DFT-r2SCAN predicts that Ti7Cr6 (C2/m) has a Ti 3d electron count per atom (filled states) of 2.9, a Ti 3d-band center vs. EF (occupied states) of -1.20 eV, a Cr 3d electron count per atom (filled states) of 5.2 and a Cr 3d-band center vs. EF (occupied states) of -1.86 eV.